crystal	space group	case	theory	remark	result
non-crystalline 73SiO2-12.4Na2O-14.6BaO (mol%)	-	-	r2SCAN+rVV10	a learned potential made the glass	harmonic heat capacity (100 K) 0.276 J/(g K); harmonic heat capacity (150 K) 0.398 J/(g K); harmonic heat capacity (200 K) 0.493 J/(g K); harmonic heat capacity (250 K) 0.571 J/(g K); harmonic heat capacity (300 K) 0.634 J/(g K); harmonic heat capacity (400 K) 0.728 J/(g K)
Pd7AuGe2	I4/mmm	-	DFT-r2SCAN	-	shear modulus 47.5 GPa; Young's modulus 130 GPa; Poisson ratio 0.37; density 11.3 g/cm³; hydrostatic bulk modulus 162 GPa; universal anisotropy index 0.30
Cu2Ni2La3Ge2Si2	No. 71	-	DFT-r2SCAN	-	plasma frequency 3.27 eV; rms Fermi velocity 3.89 ×10⁵ m/s; resistivity times mean free path 19.1 ×10⁻¹⁶ Ω m²; lowest plasma frequency 2.94 eV; highest plasma frequency 3.82 eV; resistivity times mean free path along best axis 14.9 ×10⁻¹⁶ Ω m²
ReInBa2O6	No. 225	-	DFT-r2SCAN	-	theoretical band gap with spin-orbit coupling 0.00 eV
β-Mg2P2O7	-	p-type conduction	r2SCAN+SOC	-	Seebeck coefficient at 300 K (doping 1e+18 per cm³) 641 μV/K; Seebeck coefficient at 300 K (doping 1e+19 per cm³) 444 μV/K; Seebeck coefficient at 300 K (doping 1e+20 per cm³) 251 μV/K; Seebeck coefficient at 300 K (doping 1e+21 per cm³) 93 μV/K
Y5SrTe6	No. 12	-	r2SCAN+rVV10	metallic, and in good metals electrons carry most of the heat	bulk over shear modulus 2.20; longitudinal sound speed 4.08 km/s; transverse sound speed 2.17 km/s; mean sound speed 2.43 km/s; Debye temperature 233 K; minimum lattice thermal conductivity 0.49 W/(m K)
Al10Ge2O19	Cmc21	(010) surface, ending in AlO2 over Al	DFT-r2SCAN	-	surface energy 1.66 J/m²
anti-Ruddlesden-Popper Ba4Sb2O	No. 139	O vacancy defect	r2SCAN+rVV10 with HSE06 band edges	further charges may be stable; The perfect crystal gains by a distortion that a defect or a carrier set off in another calculation, so it is probably unstable at 0 K, and these numbers are for the undistorted form	emission width at 300 K (electron capture at charge +2) 0.32 eV